A neutral missing silicon atom in diopside (calcium magnesium disilicate) (μ_Si at the Si-rich limit) was studied in r2SCAN, where its defect formation energy equals 12.03 eV.
Within r2SCAN, neutral interstitial oxygen in PtCu₆ (space group R-3) (28-atom supercell, Cu-rich conditions) is found to have a defect formation energy of 0.03 eV.
A neutral Au vacancy in Ca5Au2 (space group C2/c) (Au-rich) was studied in r2SCAN, where its defect formation energy equals 2.20 eV.
Within HSE06, neutral interstitial hydrogen in Rb₂Ba₃Cu₂Sb₂S₁₀ (space group C2/m) (supercell size: 38 atoms, reference: pure elements) (remark: doubtful: it includes the strain energy of another functional's geometry) is found to have a defect formation energy of 1.06 eV.
Within r2SCAN, a neutral tin antisite on the platinum site (site 2 of 4) in Zr₂Pt₉Sn (space group P4/mmm) (supercell size: 24 atoms, reference: pure elements) is found to have a defect formation energy of 2.64 eV.
Within r²SCAN+D3(BJ)-ATM, a neutral In vacancy (site 5 of 5) in In5GaP2As4 (space group P3m1) (48-atom cell, from the pure elements) (remark: doubtful: it includes the strain energy of another functional's geometry) is found to have a defect formation energy of 3.69 eV.
A neutral missing sulfur atom (site 2 of 4) in WSSe (space group Pm) (supercell size: 24 atoms, reference: pure elements) was studied in PET-OMAD-S+D3(BJ) (machine-learned potential), where its defect formation energy equals 3.88 eV.
Within r2SCAN, a neutral missing titanium atom in ordered Ti₂Ga₂.₅Al₀.₅ (space group P4/m) (μ_Ti at the Ti-rich limit) is found to have a defect formation energy of 2.05 eV.